{"formula": "AlEuTeO6", "sg": "P312", "xc": "r²SCAN", "mh* (ab plane) [m0]": 4.6, "mh* (∥ c) [m0]": 3.7}